DFT results

At the r2SCAN level, V6C5 [P3112] shows a work of adhesion to Mg(0001) by r2SCAN of 1.77 J/m², an energy of the interface with Mg(0001) by r2SCAN of 0.87 J/m² and a wetting ratio with Mg(0001) by r2SCAN of 1.45.

At the r2SCAN level, W2CuAl5 [P4/mmm] shows a work of adhesion to Mg(0001) by r2SCAN of 1.88 J/m², an energy of the interface with Mg(0001) by r2SCAN of 0.72 J/m² and a wetting ratio with Mg(0001) by r2SCAN of 1.542.